[r2SCAN+rVV10 with independent particles and HSE06's gap, at long wavelengths] Al2SbAs (space group I-42d): independent-particle birefringence Δn in the long-wavelength limit = 0.005, static refractive index in the independent-particle approximation = 3.02
[r2SCAN+U with independent particles and r2SCAN+U's gap, at long wavelengths] MgVO3 (space group Cmcm): independent-particle birefringence Δn in the long-wavelength limit = 0.229, static refractive index in the independent-particle approximation = 1.89
[r2SCAN with independent particles and HSE06's gap, at long wavelengths] Pb2Lu2O5 (space group P-4m2): independent-particle birefringence Δn in the long-wavelength limit = 0.015, static refractive index in the independent-particle approximation = 2.18
[an independent-particle absorption spectrum (r2SCAN+rVV10, shifted to HSE06's gap)] BaIn2Sb4 (space group Pnma): independent-particle birefringence Δn in the long-wavelength limit = 0.952, polarization anisotropy of the absorption onset = 0.26 eV, static refractive index in the independent-particle approximation = 4.48, IPA optical dielectric constant = 20.03, theoretical maximum solar cell efficiency for a film 50 nm thick = 10.1 %, theoretical optical absorption edge minus bandgap = 0.32 eV
[r2SCAN+rVV10 with independent particles and HSE06's gap, at long wavelengths] Li2BeSiS4 (space group I-4): independent-particle birefringence Δn in the long-wavelength limit = 0.008, static refractive index in the independent-particle approximation = 2.12